At the r2SCAN+rVV10 level, a Ti2AlN (10-10)/tetragonal GeO2 (100) junction (remark: this method failed a lab check: work of separation) shows an interfacial work of separation of 2.69 J m-2.
According to r2SCAN+rVV10, an ErMg (111)/Ti3SiC2 (0001) junction has an interfacial work of separation of 4.26 J m-2, a minimum atom–atom distance between film and substrate of 2.72 Å and a contact potential difference (CPD) of -2.19 eV.
At the r2SCAN+rVV10 level, a Ta2C (0001)/RbHoO2 (0001) junction (remark: this method failed a lab check: work of separation) shows an interfacial work of separation of 0.49 J m-2.
At the r2SCAN+rVV10 level, F-43m LiAlSi(110) on P21/c Ca3WO6(10-1) shows an interfacial work of separation of 1.65 J m-2, a minimum atom–atom distance between film and substrate of 1.83 Å and an interface dipole barrier of 0.79 eV.
According to r2SCAN+rVV10, P6/mmm LaCu2(0001) on P21/m V2O5(001) (remark: this method failed a lab check: work of separation) has an interfacial work of separation of 4.57 J m-2.
At the r2SCAN+rVV10 level, the Rh (111)–rhombohedral perovskite-type LaAlO3 (11−20) interface (remark: this method failed a lab check: a work of adhesion's change between two substrates) shows an interfacial work of separation of 1.44 J m-2, a metal–substrate work of adhesion Wa (not exceeding 2σ_metal) of 1.44 J m-2 and a θc of 117 °.
According to r2SCAN+rVV10, a SrCaSi (100)/SrN6 (113) junction has an interfacial work of separation of 0.417 J m-2, a minimum atom–atom distance between film and substrate of 2.46 Å and an interface dipole barrier of 0.355 eV.
At the r2SCAN+rVV10 level, a TlSbTe2 (01-12)/InP (110) junction shows an interfacial work of separation of 0.492 J m-2, a minimum atom–atom distance between film and substrate of 2.50 Å and an interface dipole barrier of 0.0221 eV.
According to r2SCAN+rVV10, a BaO (100)/cubic LaAlO3 (100) junction has an interfacial work of separation of 2.71 J m-2, a minimum atom–atom distance between film and substrate of 1.86 Å and an interface dipole barrier of -2.58 eV.
At the r2SCAN+rVV10 level, a hexagonal Co (0001)/ZnO (0001)A junction (remark: this method failed a lab check: work of separation) shows an interfacial work of separation of 2.35 J m-2.
According to r2SCAN+rVV10, P-62m Pd2Si(0001) on Pmc21 InGaN2(010) [wurtzite (10-10)] (remark: this method failed a lab check: work of separation) has an interfacial work of separation of 2.66 J m-2.
At the r2SCAN+rVV10 level, a Pb (111)/Co2MnSn (111) junction, fit 3 shows an interfacial work of separation of 2.57 J m-2, a minimum atom–atom distance between film and substrate of 2.59 Å and a contact potential difference (CPD) of -0.338 eV.
According to r2SCAN+rVV10, a Pd (110)/MnIr (112) junction has an interfacial work of separation of 5.27 J m-2, a minimum atom–atom distance between film and substrate of 2.66 Å and a contact potential difference (CPD) of 0.66 eV.
At the r2SCAN+rVV10 level, a PtSn (10-11)/BaAl2Te4 (100) junction (remark: this method failed a lab check: work of separation) shows an interfacial work of separation of 0.926 J m-2.
According to r2SCAN+rVV10, an Ir2P (100)/ZrMo2 (111) junction, fit 3 has an interfacial work of separation of 6.33 J m-2, a minimum atom–atom distance between film and substrate of 2.53 Å and a contact potential difference (CPD) of 0.551 eV.
At the r2SCAN+rVV10 level, an IrO2 (100)/TiAl3 (112) junction shows an interfacial work of separation of 4.74 J m-2, a minimum atom–atom distance between film and substrate of 1.76 Å and a contact potential difference (CPD) of 1.89 eV.
According to r2SCAN+rVV10, an YI3 (0001)/hexagonal MoTe2 (0001) junction has an interfacial work of separation of 0.218 J m-2, a minimum atom–atom distance between film and substrate of 3.92 Å and an interface dipole barrier of -0.0604 eV.
At the r2SCAN+rVV10 level, a K3OI (100)/ZnGa2S4 (100) junction shows an interfacial work of separation of 0.89 J m-2, a minimum atom–atom distance between film and substrate of 1.62 Å and an interface dipole barrier of -2.72 eV.
According to r2SCAN+rVV10, a LaN (100)/MgO (100) junction has an interfacial work of separation of 0.530 J m-2, a minimum atom–atom distance between film and substrate of 2.61 Å and an interface dipole barrier of 0.0284 eV.
At the r2SCAN+rVV10 level, an InPS4 (100)/CdZnTe2 (001) [zincblende (100)] junction shows an interfacial work of separation of 0.15 J m-2, a minimum atom–atom distance between film and substrate of 2.46 Å and an interface dipole barrier of -0.49 eV.
At the r2SCAN+rVV10 level, a Sn (100)/Cu3TaTe4 (110) junction (remark: this method failed a lab check: work of separation) shows an interfacial work of separation of 0.607 J m-2.
At the r2SCAN+rVV10 level, a Be (0001)/Ac (111) junction shows an interfacial work of separation of 2.46 J m-2, a minimum atom–atom distance between film and substrate of 2.86 Å and a contact potential difference (CPD) of 2.26 eV.
At the r2SCAN+rVV10 level, a TaTe4 (100)/CuAl2 (101) junction shows an interfacial work of separation of 0.92 J m-2, a minimum atom–atom distance between film and substrate of 2.57 Å and a contact potential difference (CPD) of 0.20 eV.
According to r2SCAN+rVV10, a Mo3Ge (100)/LaVO4 (001) junction (remark: this method failed a lab check: work of separation) has an interfacial work of separation of 1.51 J m-2.